First-principles data

tin sesquioxide (Sn2O3) (space group R-3, rhombohedral) / HSE06 / formation energy per atom: -1.5 eV/atom